DFT results

Co2MnSi(110) on AgYTe2(100) by r2SCAN+rVV10 → smallest cross-interface atomic separation 2.55 angstrom, potential step due to the interface dipole -0.76 eV